DFT results

scheelite-type LuAsO₄; PBE0; magnetic moment 0.00 μB/formula unit
tetragonal Al₂SnS₄ (I4); r2SCAN+rVV10; magnetic moment 0.00 μB/formula unit
trigonal YFeNi₂Ge₂ (P-3m1); r2SCAN; magnetic moment 0.00 μB/formula unit
Cu3RuO6 (R-3); r2SCAN; magnetic moment 1.0 μB/formula unit
tetragonal TmAgS₂ (P-42₁m); r2SCAN (remark: 4f moments left out); magnetic moment 0.00 μB/formula unit
TlTaO3 (Pm-3m); r2SCAN; magnetic moment 0.00 μB/formula unit
hexagonal ErReSi₃ (P6₃/mmc); r2SCAN (remark: 4f moments left out); magnetic moment 0.00 μB/formula unit
orthorhombic CrFeIr₂ (Pmmm); PBEsol+SOC (remark: doubtful; other calculations of this phase find no net moment); magnetic moment 1.91 μB/formula unit
monoclinic MnFeSi₂ (P2₁); r2SCAN; magnetic moment 3.14 μB/formula unit
hexagonal MoReS₄ (P-6m2); LDA; magnetic moment 0.00 μB/formula unit
natisite-type Li₂VSiO₅; r2SCAN+U; magnetic moment 0.00 μB/formula unit
tetragonal Ca₂La₃Fe₂Nb₂P₂N₇ (I4/mmm); r2SCAN; magnetic moment 0.00 μB/formula unit
beta-CoSO₄; r2SCAN+U+rVV10; magnetic moment 0.00 μB/formula unit
tetragonal CaGa₂I₆ (P4₂/m); r2SCAN+rVV10; magnetic moment 0.00 μB/formula unit
tetragonal Ca₂MnPd₃Ge₄ (P-4m2); r2SCAN; magnetic moment 3.38 μB/formula unit
cubic FeGa (Pm-3m); HSE06; magnetic moment 2.85 μB/formula unit